Computed values

When Mo0.25W0.75Te2 on MoS2 is calculated with r²SCAN+rVV10 with HSE06 band edges, the electron barrier from the lower sheet into the upper is 0.501 eV.
When Ag2GeSiSr (Fmm2) is calculated with HSE06, the volume is 21.0 Å³ per atom.
We ran r2SCAN on GaO4Ta (F-43m) and found that its mean electron effective mass is 0.74 electron masses.
We ran r2SCAN on Ba6HfO8 (Fm-3m) (at p = 4 GPa) and found that its lowest optical phonon at the zone centre (negative if imaginary) is 26.99 cm⁻¹, its mean electronic relative permittivity is 3.689, its long-wavelength refractive index (mean over directions) is 1.921 and its birefringence (extraordinary less ordinary index) is 0.000.
When interstitial C (C(i)) in D03 TaW3 is calculated with r2SCAN, the binding energy of one added C atom is -0.97 eV, the volume that one added C atom takes up is 8.6 Å³ and the change of the cell's net moment with one C atom added is 0.00 μB.
When Cr3O14P4 (P-1) is calculated with r²SCAN+U, the gap slope with pressure is -29.5 meV/GPa, the theoretical gap slope with log volume is 2.48 eV, the theoretical least direct gap slope with log volume is 7.18 eV, the log moment slope with log volume is 0.10 and the hydrostatic bulk modulus is 84.0 GPa.
When RbNa2ScCl6 (C2) is calculated with r²SCAN, static, by perturbation theory, the largest static d for like polarisations is 0.13 pm/V and the powder-averaged static d is 0.08 pm/V.
We ran r2SCAN on Na2O8PbSe2 (R-3m) and found that its theoretical least direct gap is 4.65 eV and its theoretical band gap with spin-orbit coupling is 3.82 eV.